DFT results

* zinc-blende CdS in F-43m, temperature: 600, bands: hse06, doping: 21: Boltzmann transport with scattering in proportion to the density of states (r²SCAN's bands fitted to HSE06's, with spin-orbit coupling) S (p-type, 10²¹ cm⁻³, 600 K, 1/τ ∝ DOS) 83 μV/K